Sn<sub>2</sub>Ag<sub>2</sub>Sr [P4/nmm, tetragonal] | r²SCAN | color coordinate L*: 71 | CIELAB a* (+ red, − green): 18 | b* (CIELAB color): 2 | C*: 18
MnSrSb<sub>2</sub> [P4/nmm, tetragonal] | r2SCAN+rVV10 | color coordinate L*: 64 | CIELAB a* (+ red, − green): 1 | b* (CIELAB color): -3 | C*: 3
Pd6PtGa [P4/mmm] | r²SCAN | color coordinate L*: 85 | CIELAB a* (+ red, − green): 2 | b* (CIELAB color): 5 | C*: 5
Pd<sub>2</sub>NbTe<sub>3</sub> [P2<sub>1</sub>/m, monoclinic] | r2SCAN+rVV10 | color coordinate L*: 73 | CIELAB a* (+ red, − green): 0.00 | b* (CIELAB color): -1 | C*: 1